Calculated properties

intermetallic UGa3 (Pm-3m, no. 221)
functional: HSE06
volume of the unit cell (4 atoms): 77.63 Å³

InCoI3 (indium cobalt iodide) (C2/m, no. 12)
functional: rev-vdW-DF2
volume of the unit cell: 735.6 Å³
number of formula units Z: 4

intermetallic SrRh2Ga2 (I4/mmm, no. 139)
functional: PET-OMat-S (machine-learned potential)
volume of the unit cell (10 atoms): 198.5 Å³

ZrLi2TeO6 (R3, no. 146)
functional: MACE-MPA-0+D3(BJ) (machine-learned potential)
volume of the unit cell (hexagonal axes): 329.4 Å³
number of formula units Z: 3

Th2N2ClF (R3m, no. 160)
functional: r2SCAN
volume of the unit cell (hexagonal axes, 18 atoms): 340.9 Å³

D019 YAl3 (P63/mmc)
functional: r2SCAN+D3
volume of the unit cell (Z = 2): 154.1 Å³

SnZn2Te3 (I4/mmm)
functional: PET-MAD-S 1.6 (machine-learned potential)
volume of the unit cell (Z = 2): 317.3 Å³

NiVO3 (R-3)
functional: r2SCAN+rVV10
volume of the unit cell (hexagonal axes): 287.7 Å³
number of atoms in the cell: 30
volume per atom: 9.590 Å³